Computed values

| compound | space group | system | functional | remark | result |
|---|---|---|---|---|---|
| orthorhombic La₅Ge₃N | #62 | (101) slab | r²SCAN+rVV10 | - | E_vac − E_F 2.82 eV |
| Sc3Ru | Pnma | - | r2SCAN | - | Sc 3d electron count per atom (filled states) 1.8; band center ε_3d − E_F of occupied Sc states -1.63 eV; Ru 4d electron count per atom (filled states) 7.7; band center ε_4d − E_F of occupied Ru states -2.38 eV |
| orthorhombic Bi₄Cu₄S₉ | #62 | point defect Br_{S}, direct coordinates 0.03 0.25 0.88, Wyckoff symbol 4c | r²SCAN with HSE06 band edges | further charges may be stable | (+/-) level relative to the valence band maximum 1.49 eV; (+/-) level's depth below the conduction band minimum 0.06 eV |
| orthorhombic Y₂Ir₂Co | #71 | - | N12 | - | volume 18.8 Å³/atom |
| triclinic Y₄Bi₂Se₉ | #2 | - | HSE06+D3(BJ) | - | computed bandgap 2.34 eV |
| monoclinic MgSn₄ZnO₆ | #8 | - | SevenNet-l3i5+D3(BJ) (machine-learned potential) | - | volume 17.7 Å³/atom |
| monoclinic MnCr₂Se₄ | #12 | at T = 300 K | r2SCAN | - | third-order anharmonic force in classically sampled thermal configurations as a percent of the harmonic force 18; four-phonon share of heat-carrying phonon scattering in per cent 7; percentage of κ_lat carried by phonon coherences 3 |
| tetragonal MoMn₂Pd₉ | #123 | - | r2SCAN | - | DOS at the Fermi level 0.60 per eV per atom |
| orthorhombic LaPd₄Ga | #65 | - | r2SCAN | - | K_0 133 GPa |
| orthorhombic La₃Al₂Sn₂ | #71 | - | r2SCAN | - | shortest Al–Al distance 2.52 Å; first-neighbor distance r(Al–Sn) 2.71 Å; first-neighbor distance r(La–Sn) 3.33 Å; first-neighbor distance r(La–Al) 3.38 Å |
| orthorhombic Sc₅AsSe₄ | #71 | (001) slab, ScSe-terminated, with Se beneath | r2SCAN | - | E_surf 0.95 J m-2 |
| monoclinic ZnV₂O₆(201) with a trigonal SnS₂(0001) overlayer | - | - | r²SCAN+rVV10 | - | work of separation per unit area 0.220 J m-2; d_min (film–substrate) 2.95 Å; interface dipole -0.0705 eV |